Calculated properties

DFT (r2SCAN) gives the Ti-V-Pd compound TiV2Pd (P42/mmc, no. 131) a C11 of 288 GPa, a C12 of 94.3 GPa, a C13 of 73.1 GPa, a C33 of 263 GPa, a C44 of 58.4 GPa and a C66 of 64.1 GPa.
DFT (r2SCAN) gives Rb3Ag2F6 (I4/mmm) a visible transmittance T_vis at a film thickness of 10 nm of 97 %, a width of the hyperbolic region of 1.21 eV and a mean imaginary part of the interband dielectric function from 800 to 2500 nm of 0.92.
PBEsol+DMFT gives the Nb-Ag-Co-Ni compound NbAgCo3Ni (R3m, no. 160) (biaxially strained by +0.75% in the (0001) plane) a calculated band gap of 0.00 eV.
DFT (r2SCAN) gives the Ni-Ir compound Ni5Ir (P-62m, no. 189) a centroid of the Ni-projected phonon DOS of 198 cm-1 and a centroid of the Ir-projected phonon DOS of 137 cm-1.
hybrid DFT (HSE06) predicts that a neutral Cu vacancy (VCu) in yttrium copper silicide YCuSi (Pmmm, no. 47) (24-atom cell, μi = μi(pure element)) (remark: doubtful: it includes the strain energy of another functional's geometry) has a ΔEf of 1.38 eV.
r2SCAN+rVV10 predicts that the barium bismuth tin sulfide Ba2BiSnS5 (Cmc21, no. 36) has an EFG Vzz (Bi) of -29.3 ×10²¹ V/m², an EFG asymmetry parameter η at the Bi site of 0.68, a Bi quadrupolar coupling constant CQ (absolute value) of 299 MHz, a position of the highest-frequency peak in the bismuth NQR spectrum of 47.9 MHz, an EFG Vzz (Sn) of 12.5 ×10²¹ V/m² and an EFG asymmetry parameter η at the Sn site of 0.98.
DFT (PBEsol) predicts that HfTi2PdNi3P4 (Pm, no. 6) has a density of states within about 0.4 eV of the Fermi energy of 0.378 states/eV per atom, a VRH shear modulus G of 87.48 GPa, a Hill Young's modulus EH of 225.2 GPa, an isotropic Poisson ratio (VRH) of 0.287, a longitudinal acoustic velocity (polycrystalline average) of 6.290 km/s and a transverse sound velocity vt of the polycrystalline aggregate of 3.439 km/s.
DFT (r2SCAN) gives the lanthanum tantalum nitride La4TaN5 (I4, no. 79) a C11 of 240 GPa, a C12 of 89.6 GPa, a C13 of 75.0 GPa, a C33 of 168 GPa, a C44 of 63.3 GPa and a C66 of 86.6 GPa.
DFT (r2SCAN) predicts that the magnesium rhodium zinc arsenide Mg2Rh5ZnAs2 (P4/mbm, no. 127) has a width of the hyperbolic region of 0.00 eV and a mean imaginary part of the interband dielectric function from 800 to 2500 nm of 38.
DFT (PBEsol) predicts that Re3SnGe2 (P6/mmm) has a frequency of the lowest Γ-point optical mode (negative values denote imaginary frequencies) of -91.01 cm-1.
DFT (r2SCAN) predicts that the calcium lanthanum boride CaLaB12 (P4/mmm, no. 123) has a plasma energy of 4.02 eV, a √⟨v_F²⟩ of 8.89 ×10⁵ m/s, a ρ0λ product of 27.4 ×10⁻¹⁶ Ω m², a minimum plasma frequency of 3.72 eV, an ωp,max of 4.15 eV and a ρ × λ (best axis) of 25.6 ×10⁻¹⁶ Ω m².
hybrid DFT (HSE06) gives nickel metasilicate (C2/c, no. 15) a phonon mean free path at 50% cumulative lattice thermal conductivity at 300 K (BTE, HSE06) of 11.9 nm and a proportion of heat-carrying phonon scattering due to 4-phonon interactions at 300 K (Peierls-Boltzmann equation, HSE06 hybrid functional) of 14.0 %.
DFT (r2SCAN) predicts that Ti incorporated on the Al sublattice paired with C incorporated on the Al sublattice (TiAl–CAl) in corundum (alumina) (remark: C_Al–Ti_Al(0) has rearranged away from the named sites; C_Al–Ti_Al(-1) has rearranged away from the named sites) has a transition level ε(0/-) measured from the VBM of 4.55 eV.
DFT (r2SCAN) gives ruthenium monoboride (I41md, no. 109) a B quadrupolar coupling constant CQ (absolute value) of 0.324 MHz and a position of the highest-frequency peak in the boron NQR spectrum of 0.166 MHz.
r2SCAN+rVV10 predicts that the (11-23) surface plane of cesium potassium zinc arsenide CsKZn2As2 (P-3m1, no. 164) (remark: perhaps lowered by a distortion) has a γ_surf of 0.52 J/m2.
r2SCAN+rVV10 with HSE06 band edges gives Mg on La's site in SrLaSbTe (R3m) (in the growth that favours it most) an E_form at the VBM (q = 0) of 1.47 eV and an E_form at the VBM (q = -1) of 1.50 eV.
r2SCAN+rVV10 gives Cs2CdGeTe4 (C2, no. 5) a crystal density of 4.86 g cm⁻³, an E_compound − E_competing phases of 37 meV atom⁻¹ and an energy of cohesion of 2.84 eV atom⁻¹.
DFT (r2SCAN) predicts that the Ca-Zn compound CaZn4 (I4/mmm, no. 139) has an EFG Vzz (Ca) of -0.94 ×10²¹ V/m², an EFG asymmetry parameter η at the Ca site of 0.00, a Ca quadrupolar coupling constant CQ (absolute value) of 0.923 MHz, a position of the highest-frequency peak in the calcium NQR spectrum of 0.198 MHz, an EFG Vzz (Zn) of 3.15 ×10²¹ V/m² and an EFG asymmetry parameter η at the Zn site of 0.43.
DFT (r2SCAN) gives Sr6La4Zn3Ru2O20 (P1, no. 1) a calculated band gap of 0.94 eV.
r2SCAN+rVV10 predicts that the Ta-Co compound TaCo (Pnma, no. 62) has a ΔEf of -0.14 eV atom⁻¹.
HSE06 + spin-orbit coupling predicts that hole-type charge carriers in wurtzite beryllium selenide has a thermoelectric power at 900 K and a carrier density of 1e+18 cm⁻³ of 625 μV/K, a thermoelectric power at 900 K and a carrier density of 1e+19 cm⁻³ of 428 μV/K, a thermoelectric power at 900 K and a carrier density of 1e+20 cm⁻³ of 242 μV/K and a thermoelectric power at 900 K and a carrier density of 1e+21 cm⁻³ of 97 μV/K.
r2SCAN + spin-orbit coupling predicts that electrons in La2SiO5 (C2/c) has a thermoelectric power at 900 K and a carrier density of 1e+18 cm⁻³ of -729 μV/K, a thermoelectric power at 900 K and a carrier density of 1e+19 cm⁻³ of -531 μV/K, a thermoelectric power at 900 K and a carrier density of 1e+20 cm⁻³ of -335 μV/K and a thermoelectric power at 900 K and a carrier density of 1e+21 cm⁻³ of -154 μV/K.
DFT (r2SCAN) gives the barium rhodium silicide BaRh2Si (Pmmn, no. 59) an EFG Vzz (Ba) of -13.9 ×10²¹ V/m², an EFG asymmetry parameter η at the Ba site of 0.92, a Ba quadrupolar coupling constant CQ (absolute value) of 79.4 MHz, a position of the highest-frequency peak in the barium NQR spectrum of 45.0 MHz, an EFG Vzz (Rh) of -6.93 ×10²¹ V/m² and an EFG asymmetry parameter η at the Rh site of 0.65.
DFT (r2SCAN) gives the Mn-Ga compound Mn2Ga3 (P4/m, no. 83) a ΔEf of -0.18 eV atom⁻¹.
r2SCAN+rVV10 gives the sodium magnesium tin selenide Na2MgSn2Se6 (C2/m, no. 12) a Sn 5s electron count per atom (filled states) of 1.2, a tin 5s band centre (filled states only, valence band top at zero) of -7.37 eV, a Sn 5p electron count per atom (filled states) of 2.1, a Se 4p electron count per atom (filled states) of 4.8 and a selenium 4p band centre (filled states only, valence band top at zero) of -1.75 eV.
DFT (r2SCAN) gives the Ag-Zn-In compound Ag6Zn5In (Cmmm, no. 65) a CIE L* of 87, a CIELAB a* of 1, a CIELAB b* of 2 and a chroma in the CIE L*a*b* colour space of 3.
r2SCAN+rVV10 predicts that the sodium chromium zirconium telluride Na3Cr2ZrTe6 (C2/m, no. 12) has a volume of 27.1 A^3/atom.
PET-OMat-S (machine-learned potential) gives the Fe-In compound Fe5In (P-3m1, no. 164) a volume of 13.1 A^3/atom.
DFT (r2SCAN) gives Sr6Ir5O15 (R32) a CBM effective mass of 24.00 m0.
r2SCAN+rVV10 gives La3N2I3 (Cmcm, no. 63) a hull distance of 44 meV atom⁻¹, an energy of cohesion of 5.08 eV atom⁻¹, a crystal density of 5.86 g cm⁻³ and a heat of formation with spin-orbit effects included of -1.740 eV atom⁻¹.
DFT (r2SCAN) gives Ba3Sr4(BO3)3F5 (P63mc) a K0 of 75 GPa.
DFT (r2SCAN) gives the zirconium tantalum tin carbide Zr2Ta4Sn3C3 (C2/c, no. 15) a Sn 5p electron count per atom (filled states) of 2.8, a Sn 5p-band center vs. EF (occupied states) of -3.82 eV, a C 2p electron count per atom (filled states) of 3.3 and a C 2p-band center vs. EF (occupied states) of -4.73 eV.